Formula; Space group; Case; Method; Remark; Result
Pm2O3; P-3m1; holes; hybrid DFT (HSE06); -; "highest power factor over relaxation time (300 K) 21 ×10¹⁰ W/(m K² s); highest power factor over relaxation time (600 K) 51 ×10¹⁰ W/(m K² s); highest power factor over relaxation time (900 K) 69 ×10¹⁰ W/(m K² s)"
sodalite-type Li4Be3(PO4)3Cl; -; electron carriers; r2SCAN + spin-orbit coupling; -; "highest power factor over relaxation time (600 K) 8.7 ×10¹⁰ W/(m K² s); highest power factor over relaxation time (900 K) 16 ×10¹⁰ W/(m K² s)"
Ti2GeO6; No. 136; hole transport; r2SCAN + spin-orbit coupling; -; "highest power factor over relaxation time (300 K) 5.7 ×10¹⁰ W/(m K² s); highest power factor over relaxation time (600 K) 15 ×10¹⁰ W/(m K² s); highest power factor over relaxation time (900 K) 26 ×10¹⁰ W/(m K² s)"
Cs2NaTlF6; No. 225; hole transport; r2SCAN + spin-orbit coupling; The holes are so heavy that they may hop rather than move in bands, which the calculation assumes; "highest power factor over relaxation time (300 K) 14 ×10¹⁰ W/(m K² s); highest power factor over relaxation time (600 K) 17 ×10¹⁰ W/(m K² s); highest power factor over relaxation time (900 K) 18 ×10¹⁰ W/(m K² s)"
Cu2HgSiTe2Se2; No. 5; electron carriers; HSE06 + spin-orbit coupling; -; "highest power factor over relaxation time (300 K) 4.1 ×10¹⁰ W/(m K² s); highest power factor over relaxation time (600 K) 14 ×10¹⁰ W/(m K² s); highest power factor over relaxation time (900 K) 26 ×10¹⁰ W/(m K² s)"
MgAs2; No. 98; electron carriers; r2SCAN + spin-orbit coupling; -; "highest power factor over relaxation time (300 K) 9.7 ×10¹⁰ W/(m K² s); highest power factor over relaxation time (600 K) 26 ×10¹⁰ W/(m K² s); highest power factor over relaxation time (900 K) 46 ×10¹⁰ W/(m K² s)"
C7H7CaNO6; No. 15; hole transport; r2SCAN + spin-orbit coupling; The holes are so heavy that they may hop rather than move in bands, which the calculation assumes; "highest power factor over relaxation time (300 K) 7.8 ×10¹⁰ W/(m K² s); highest power factor over relaxation time (600 K) 7.1 ×10¹⁰ W/(m K² s); highest power factor over relaxation time (900 K) 6.6 ×10¹⁰ W/(m K² s)"
Tl2BeF4; No. 62; hole transport; HSE06 + spin-orbit coupling; The holes are so heavy that they may hop rather than move in bands, which the calculation assumes; "highest power factor over relaxation time (300 K) 11 ×10¹⁰ W/(m K² s); highest power factor over relaxation time (600 K) 14 ×10¹⁰ W/(m K² s); highest power factor over relaxation time (900 K) 15 ×10¹⁰ W/(m K² s)"